Cu₃Se₂ in R32 by MACE-MPA-0 (machine-learned potential) => volume of the conventional unit cell (hexagonal axes, Z = 3) 261.7 Å³
Fe₂ReO₆ in P4₂/mnm by r²SCAN+rVV10 => cell volume V (18 atoms) 187.4 Å³
Mg₃Zr₅ in Pmm2 by DFT-r2SCAN => unit cell volume (8 atoms) 183.9 Å³
NbN in Pm-3m by DFT-PBEsol => volume of the conventional unit cell 74.98 Å³, number of formula units Z 3
BeZn2Hg2Te5 in Pm by r²SCAN-L => volume of the unit cell 606.1 Å³, number of formula units Z 2
Ti₃Al in Pm-3n by DFT (LDA) => volume of the conventional unit cell 125.2 Å³, number of atoms in the cell 8, volume per atom 15.65 Å³
Mo₂S₂TeSe in P3m1 by rev-vdW-DF2 => volume of the unit cell 241.2 Å³, number of formula units Z 2
LaIn₂Ge in P4mm by DFT-r2SCAN => unit cell volume (Z = 1) 105.0 Å³
NbAl in P4/nmm by PET-MAD-S 1.6 (machine-learned potential) => unit cell volume (Z = 2) 69.55 Å³
Ag4Si in Cmmm by r²SCAN+SOC => volume of the conventional unit cell 178.5 Å³, number of atoms in the cell 10, volume per atom 17.85 Å³
K₂NaGaAs₂ in Ibam by HSEsol => unit cell volume (24 atoms) 643.0 Å³
InSb₃Se₂Te₄ in R3m by PBE+D3(BJ) => cell volume V (hexagonal axes) 876.3 Å³, number of atoms in the cell 30